Computed values

BEEF-vdW predicts that Ba4Zn3AgGe4 (barium zinc silver germanide) (space group I-42m) has a unit cell volume (24 atoms) of 672.5 Å³.
r²SCAN+rVV10 gives RbLaS2 (space group R-3m) a unit cell volume (hexagonal axes) of 364.2 Å³ and a number of formula units Z of 3.
HSE06+D3 predicts that ScLuH2ClI3 (space group P3m1) has a unit cell volume (16 atoms) of 374.9 Å³ and a volume per atom of 23.43 Å³.
PBEsol predicts that Cs2BeO2 (space group C2/m) has a unit cell volume (20 atoms) of 444.9 Å³.
r2SCAN gives Y6B (space group R-3m) a unit cell volume (hexagonal axes) of 643.0 Å³ and a number of formula units Z of 3.
MACE-MPA-0 (machine-learned potential) gives W3N2 (tungsten nitride) (space group R-3c) (remark: doubtful: it relaxed to a cell whose proportions differ from the given one's by over 8%) a unit cell volume (hexagonal axes, Z = 6) of 339.7 Å³.
GFN1-xTB (tight binding) gives GaAlP2 (gallium aluminum phosphide) (space group P-4m2) a unit cell volume of 175.5 Å³ and a number of atoms in the cell of 8.
PET-OMat-S (machine-learned potential) gives Mg3Cu2Zn intermetallic (space group Cmmm) a unit cell volume of 194.1 Å³, a number of formula units Z of 2 and a volume per atom of 16.18 Å³.
r²SCAN+rVV10 gives TiGeNbTe4 (space group P2_1/c) a unit cell volume of 739.5 Å³ and a number of formula units Z of 4.
PBEsol predicts that thortveitite-type calcium pyroarsenate has a unit cell volume of 315.2 Å³ and a number of formula units Z of 2.
r2SCAN predicts that CsNiPd3Te2 (cesium nickel palladium telluride) (space group Amm2) has a unit cell volume (Z = 2) of 347.6 Å³.
PBE predicts that SnGe3HfSiN8 (space group Pm) has a unit cell volume (14 atoms) of 192.0 Å³.
PBE predicts that AgCu5Sn2 intermetallic (space group Amm2) has a unit cell volume (Z = 2) of 248.2 Å³.
PBEsol predicts that scheelite-type barium molybdate (space group I4_1/a) has a unit cell volume of 393.8 Å³, a number of formula units Z of 4 and a volume per atom of 16.41 Å³.
r2SCAN predicts that Ni3Zn3Ge (nickel zinc germanide) (space group R-3m) has a unit cell volume (hexagonal axes) of 272.2 Å³ and a number of formula units Z of 3.
PET-OMat-S (machine-learned potential) predicts that MoW2O9 (molybdenum tungsten oxide) (space group Cmmm) has a unit cell volume (24 atoms) of 372.0 Å³.